DFT results

PET-MAD gives the (001) surface of yttrium rhodium silicide YRh2Si2 (space group I4/mmm) a non-dissociative N2 adsorption energy for structures optimised and evaluated with a machine-learning interatomic potential of -1.32 eV and an E_ads(dissociated N2, adjacent fragments, MLIP//MLIP) of -2.40 eV.
PET-MAD gives the (110) surface of Mo2AlB2 (space group P4/mbm) a non-dissociative N2 adsorption energy for structures optimised and evaluated with a machine-learning interatomic potential of -1.57 eV.